ZnTe (space group P-3m1, No. 164) / r2SCAN+D3(BJ) / unit cell volume (4 atoms) 112.5 Å³
GaSbSeTe2 (space group R3m, No. 160) / LDA / volume of the unit cell (hexagonal axes, 15 atoms) 401.5 Å³ / volume per atom 26.77 Å³
Zr3TiCo4Ge4 (space group Pm, No. 6) / r²SCAN / volume of the conventional unit cell 179.1 Å³ / number of atoms in the cell 12
K4TiO4 (space group P-1, No. 2) / PBEsol / cell volume V (Z = 2) 336.6 Å³
PbSi4 (space group R3m, No. 160) / PET-OMat-S (machine-learned potential) / cell volume (hexagonal axes) 721.0 Å³ / number of atoms in the cell 30
Zn2SnSiP4 (space group I-4) / HSE06 / volume of the conventional unit cell 333.9 Å³ / number of atoms in the cell 16
MgCuSn2 (space group Cmcm, No. 63) / PBEsol / unit cell volume (Z = 4) 335.5 Å³ / volume per atom 20.97 Å³
HfIr2Pt (space group Cmmm) / optB88-vdW / unit-cell volume (Z = 2) 126.9 Å³ / volume per atom 15.86 Å³
MgAgInSe3 (space group Cm, No. 8) / PET-OMat-S+D3(BJ) (machine-learned potential) / conventional cell volume 325.6 Å³ / number of formula units Z 2
Cu3ZnO4 (space group Pmmm) / LDA / volume of the conventional unit cell (Z = 1) 72.57 Å³ / volume per atom 9.072 Å³
Sn4SSe2Te (space group Pmmm, No. 47) / PBEsol / volume of the unit cell 214.8 Å³ / number of formula units Z 1
BaSrCd4 (space group F-43m, No. 216) / PET-OMAD-S (machine-learned potential) / cell volume 667.0 Å³ / number of formula units Z 4 / volume per atom 27.79 Å³
KAlICl3 (space group Pna2_1, No. 33) / r²SCAN / unit cell volume 871.7 Å³ / number of formula units Z 4 / volume per atom 36.32 Å³
CaBeZnAs2 (space group P3m1, No. 156) / r²SCAN / unit cell volume (Z = 1) 96.90 Å³
In4Ga2As3Sb3 (space group C2) / PBEsol / conventional cell volume (24 atoms) 699.0 Å³
AlN (space group P6_3/mmc, No. 194) / PBEsol+D3 / unit-cell volume 33.80 Å³ / number of atoms in the cell 4